Simulation summary

Within r2SCAN+rVV10, P212121 BaSiO3(001) on P-421m BaTe3(100) is found to have an ideal work of separation of 0.254 J m-2, a shortest distance across the interface of 2.67 Å and an interface dipole potential of -0.739 eV. Within r²SCAN, MgAl2O4 (Cmcm) is found to have a shear modulus of 134 GPa and an elastic modulus of 334 GPa. When MgAl2O4 (Fd-3m) is measured, the shear modulus is 112 GPa (ceramic, 298 K, dense, grain size 10 um) and the Young's modulus is 238 GPa (ceramic). Within r2SCAN with HSE06 band edges, S on F's site in KCaF3 (Pnma) (site 8d at 0.21 0.54 0.71) (remark: further charges may be stable) is found to have an acceptor level (−1/0) above Ev of 4.96 eV and an acceptor level (−1/0) below Ec of 4.01 eV. Ga4Sb3As (I-42m) was studied in r2SCAN+rVV10 and r2SCAN, where its frequency of the strongest IR mode equals 246 cm^-1, its highest infrared intensity among the vibrational modes equals 470 km/mol, its total intensity of the IR-active modes equals 983 km/mol and its largest ωLO among the polar modes equals 255 cm^-1. Hf6InAl (P4/mmm) was studied in r²SCAN, where its Hf 5d electron count per atom (filled states) equals 3.1, its Hf 5d-band center vs. EF (occupied states) equals -1.68 eV, its In 5s electron count per atom (filled states) equals 1.0, its In 5s-band center vs. EF (occupied states) equals -6.61 eV, its In 5p electron count per atom (filled states) equals 2.4 and its In 5p-band center vs. EF (occupied states) equals -2.77 eV. Within r2SCAN+rVV10, Li(100)/HoRh(110), fit 2 is found to have an ideal work of separation of 1.55 J m-2, a shortest distance across the interface of 2.53 Å and a contact potential of -0.704 eV. Within SevenNet-l3i5 (machine-learned potential), Au4Cu3 (Immm) is found to have a formation energy per atom of -0.04 eV/atom. Within PBEsol, SnPbGe2 (Pmc21) is found to have an elastic-constant Debye temperature TD of 208.4 K. Within r²SCAN, Am4ZrO10 (R-3m) is found to have an Am-projected spin moment magnitude from a calculation with spin-orbit coupling of 4.61 Bohr magnetons and a net spin magnetisation including spin-orbit coupling of 19.35 μB per formula unit. Within r²SCAN, α-Sr2Cu(BO3)2 (T/K = 300) is found to have a cubic anharmonicity of the forces at classical thermal amplitudes as a percentage of the harmonic term of 15, a Γ_4ph as a percentage of Γ_total for heat-carrying phonons of 11 and a percent of lattice heat conduction due to interband phonon tunneling of 9. PbF4 (I4/mmm) was studied in r2SCAN+rVV10, where its Pb phonon band center equals 140 cm^-1 and its F phonon band center equals 267 cm^-1. Na2O(111)/GeSb2Te4(0001) was studied in r2SCAN+rVV10, where its ideal work of separation equals 0.329 J m-2, its shortest distance across the interface equals 3.08 Å and its interface dipole potential equals -1.48 eV. Within HSEsol, CsLuCdSe3 (Cmcm) is found to have a high-frequency relative permittivity of 5.04, a lowest zone-center optical phonon frequency of 35 cm^-1 and a wavenumber of the highest vibrational mode at the Brillouin zone center with TO–LO splitting of 228 cm^-1. Li4NiPd3O8 (C2/m) was studied in r2SCAN+U, where its effective mass of electrons at an angle of 17° to the normal of the (100) plane equals 0.38 m₀, its electron effective mass along a direction 17° from [001] equals 0.83 m₀ and its electron effective mass along b equals 1.2 m₀. Within r²SCAN, CuInTiS3 (Cmcm) is found to have a bare plasma frequency ωpl of 0.31 eV, an RMS Fermi velocity of 1.98 ×10⁵ m/s, a lowest Drude plasma frequency of 0.26 eV, a largest principal value of ωp of 0.38 eV and a resistivity–mean free path product along the best axis of 826 ×10⁻¹⁶ Ω m². Cu2MgF8 (P21/c) was studied in r²SCAN, where its CBM effective mass equals 2.10 m₀. Within SevenNet-l3i5 (machine-learned potential), W4NbMo3 (Cm) is found to have a V/N of 16.2 Å³/atom. SnPb4Ge5 (R3m) was studied in LDA, where its DOS near EF (about ±0.2 eV) equals 0.101 states/eV per atom. Cu3TiTe2Se2 (Cmm2) was studied in r²SCAN, where its bulk modulus equals 32 GPa. Within r2SCAN+U+rVV10, Tl3AgMn2Cl9 (P-3m1) is found to have an Ag-site Vzz of -0.18 ×10²¹ V/m², an asymmetry parameter of the electric field gradient at Ag of 0.00, a Mn-site Vzz of 0.09 ×10²¹ V/m², an asymmetry parameter of the electric field gradient at Mn of 0.00, a Mn NQCC (absolute value) of 0.756 MHz and a max. NQR freq. (Mn) of 0.227 MHz. Within HSE06+SOC, p-type carriers in Mg2Si2AsP3 (C2) is found to have a largest ratio of power factor to scattering time at 300 K with a thermopower of at least 100 μV/K in magnitude of 25 ×10¹⁰ W/(m K² s). Within MS1, Co3Ti2Si (P-3m1) is found to have a DOS near EF (about ±0.2 eV) of 0.240 states/eV per atom, a spin polarization P close to the Fermi level of 99.88 % and a maximum site-projected spin moment of 1.252 Bohr magnetons. Within r2SCAN+rVV10, TiAl(110)/tetragonal ZrO2(001) (remark: this method failed a lab check: work of separation) is found to have an ideal work of separation of 1.73 J m-2. Within PBEsol, Pb5C2Ge2Sn (R3m) is found to have a formation energy per atom of 0.83 eV/atom.